First-principles data

## CrFe$_{3}$O$_{8}$Zn$_{2}$ (R$\bar{3}$m, No. 166), temp. 600 K
r2SCAN+U results
frequency at which the normalised accumulated lattice thermal conductivity reaches 50%: 64 1/cm
frequency at which the normalised accumulated lattice thermal conductivity reaches 90%: 180 1/cm

## GeMgO$_{6}$Te (P$\bar{3}$1c, No. 163), temp. 300 K
r²SCAN results
frequency at which the normalised accumulated lattice thermal conductivity reaches 50%: 95 1/cm
frequency at which the normalised accumulated lattice thermal conductivity reaches 90%: 209 1/cm

## Al$_{3}$NO$_{3}$ (R$\bar{3}$m, No. 166), temp. 300 K
r²SCAN results
frequency at which the normalised accumulated lattice thermal conductivity reaches 50%: 143 1/cm
frequency at which the normalised accumulated lattice thermal conductivity reaches 90%: 351 1/cm

## AsCa$_{3}$Cl$_{3}$ (Pm$\bar{3}$m, No. 221), temp. 300 K
r2SCAN+rVV10 results
frequency at which the normalised accumulated lattice thermal conductivity reaches 50%: 53 1/cm
frequency at which the normalised accumulated lattice thermal conductivity reaches 90%: 153 1/cm

## YAl7N8 (Cm), at 300 K
r²SCAN results
frequency at which the normalised accumulated lattice thermal conductivity reaches 50%: 105 1/cm
frequency at which the normalised accumulated lattice thermal conductivity reaches 90%: 366 1/cm

## Ca$_{3}$Cu$_{2}$Mg$_{2}$P$_{4}$ (P$\bar{3}$m1, No. 164), temp. 300 K
r²SCAN results
frequency at which the normalised accumulated lattice thermal conductivity reaches 50%: 83 1/cm
frequency at which the normalised accumulated lattice thermal conductivity reaches 90%: 167 1/cm

## GeS$_{4}$Zn$_{2}$ (I$\bar{4}$2m, No. 121), temp. 600 K
r²SCAN results
frequency at which the normalised accumulated lattice thermal conductivity reaches 50%: 47 1/cm
frequency at which the normalised accumulated lattice thermal conductivity reaches 90%: 78 1/cm

## Cu2Al2Se3S (C2), at 300 K
r²SCAN results
frequency at which the normalised accumulated lattice thermal conductivity reaches 50%: 32 1/cm
frequency at which the normalised accumulated lattice thermal conductivity reaches 90%: 59 1/cm